[hybrid DFT (HSE06)] Na2TbMoO4(PO4) (space group Ibca) (remark: 4f levels left out): computed VBM–CBM gap = 5.8 eV
[r²SCAN+rVV10] BiBa2As2 (space group Cmmm): Im ε_inter at ħω = 3 eV = 14, Im ε_inter at ħω = 5 eV = 6.6
[r²SCAN+U] FeMgPb2O6 (space group R3): Fermi-level density of states = 0.048 per eV per atom
[r²SCAN with spin–orbit coupling] Bi2Ca2O5 (space group P21/c), free holes: Seebeck coefficient at 900 K and a carrier concentration of 1e+18 cm⁻³ = 711 uV/K, Seebeck coefficient at 900 K and a carrier concentration of 1e+19 cm⁻³ = 513 uV/K, Seebeck coefficient at 900 K and a carrier concentration of 1e+20 cm⁻³ = 316 uV/K, Seebeck coefficient at 900 K and a carrier concentration of 1e+21 cm⁻³ = 132 uV/K
[DFT (r2SCAN)] Sc6RuRh (space group I4/mmm): reflectance (λ = 450 nm) = 42 %, reflectance (λ = 550 nm) = 43 %, reflectance (λ = 633 nm) = 43 %, reflectance (λ = 650 nm) = 44 %
[DFT (r2SCAN)] BiNi4La2As3 (space group P-4m2): mass per unit volume = 8.61 g/cm3
[r²SCAN+rVV10] Sc2LaTe4 (space group Cmcm): Im ε_inter at ħω = 0.5 eV = 16, Im ε_inter at ħω = 0.75 eV = 8.8, Im ε_inter at ħω = 1 eV = 6.0, Im ε_inter at ħω = 1.25 eV = 2.3, Im ε_inter at ħω = 1.5 eV = 1.1, Im ε_inter at ħω = 2 eV = 2.7
[r²SCAN with spin–orbit coupling] Cu2HgGeTeS3 (space group Cm), electrons (remark: The undoped crystal's own electrons and holes change the coefficient by 10 μV/K or more up to 10¹⁹ per cm³ at 600 K and up to 10¹⁹ at 900 K, and the second set's often at heavier doping and lower temperature too. Those values hang on the gap, and on giving electrons and holes the same relaxation time. r2SCAN usually makes a gap too narrow. HSE06 gives these bands a gap of 0.80 eV): maximum power factor per unit relaxation time (PF/τ) at room temperature = 2.4 ×10¹⁰ W/(m K² s), maximum power factor per unit relaxation time (PF/τ) at 600 K = 9.0 ×10¹⁰ W/(m K² s), maximum power factor per unit relaxation time (PF/τ) at 900 K = 19 ×10¹⁰ W/(m K² s)